[HSE] Cr2Na2SiS6 [C2/m, no. 12]: calculated smallest valence-to-conduction band separation at the same k-point = 2.98 eV
[v2-sregTM] Pt3AgMgSi [R3m, no. 160]: electronic DOS in a window of about ±0.2 eV centered on the Fermi energy = 0.296 states/eV per atom
[r²SCAN+rVV10] RuTl2Cl6 [I4/mmm, no. 139]: Ru–Cl nearest-neighbor distance = 2.30 Å, Tl–Cl nearest-neighbor distance = 3.39 Å
[r²SCAN] SbSO [I4/mmm, no. 139], under uniaxial strain of -2% in the [110] direction (remark: doubtful: the average over energy may be far from the value at the Fermi level itself, and can even change the other way): electronic DOS in a window of about ±0.2 eV centered on the Fermi energy = 0.048 states/eV per atom
[r²SCAN] Cu4Sc3Ge2 [P-62m, no. 189]: E_f = -0.56 eV per atom
[r²SCAN+rVV10] AlSi2B4O6N4H [P1, no. 1] (remark: no self-trapped carrier was found): EST (hole) = 0.00 eV
[HSE] FrLiAmO3 [Cmcm]: calculated band gap = 1.18 eV
[r²SCAN+rVV10] Np3LiK2S8 [P1, no. 1]: E above hull = 106 meV atom⁻¹, atomization energy per atom = 4.68 eV per atom, mass density = 4.17 g/cm^3, formation energy with SOC = -1.628 eV per atom
[SevenNet-0 (machine-learned potential)] SrS2O [Aea2]: ω_max(Γ) of the simulation cell = 783.5 cm-1
[r²SCAN+rVV10] Rh(111) on Ga2O3(010) (β-gallia structure) (remark: this method failed a lab check: a work of adhesion's change between two substrates): interfacial work of separation = 2.08 J/m2, adhesion work (no more than twice the surface energy of the metal) = 2.08 J/m2, equilibrium wetting angle θeq = 103 degrees
[r²SCAN+rVV10] CoY5Te4 [I4/m, no. 87]: pressure coefficient of the band gap dE_g/dP = -62.7 meV/GPa, calculated ∂Eg/∂(ln V) = 3.43 eV, calculated dE_g^dir/d ln V = 2.73 eV, relative change in magnetic moment per unit volumetric strain, (dM/M)/(dV/V) = 0.72, bulk modulus −V(∂P/∂V) = 54.8 GPa
[r²SCAN+rVV10] Bi2AuBa7O2 [I4/mmm, no. 139]: max. atomic-sphere spin moment ms = 0.35 Bohr magnetons